Simulation summary

| Formula | Symmetry | Functional | Result |
|---|---|---|---|
| ZrB12 | Fm-3m | LDA | unit cell volume 389.6 Å³; number of atoms in the cell 52; volume per atom 7.492 Å³ |
| tetragonal SrCaZr₂O₆ | I-42m, #121 | MACE-MPA-0 (machine-learned potential) | unit cell volume 280.4 Å³; number of formula units Z 2 |
| hexagonal SnO₂ | P6₂22, #180 | SevenNet-0+D3(BJ) (machine-learned potential) | unit cell volume (Z = 3) 206.7 Å³ |
| tetragonal Zr₂MoAu | P4/mmm, #123 | AM05 | unit cell volume (4 atoms) 74.31 Å³ |
| hexagonal GdHoAl₆ | P-6m2, #187 | r²SCAN | unit cell volume (Z = 1) 156.1 Å³ |
| Ni2Si3 | P63/mmc | r²SCAN | unit cell volume (Z = 2) 128.3 Å³; volume per atom 12.83 Å³ |
| hexagonal Li₂Pt | P6/mmm, #191 | PET-MAD-S 1.6 (machine-learned potential) | unit cell volume (3 atoms) 40.02 Å³; volume per atom 13.34 Å³ |
| cubic Sn₂ZrTiO₆ | Fm-3m, #225 | PBEsol | unit cell volume 515.9 Å³; number of formula units Z 4 |